Calculated properties

formula & space group & method & mean atomic volume [Å³ per atom] \\
\hline
YPd2Zn & R-3m & PET-OMAD-S (machine-learned potential) & 18.0 \\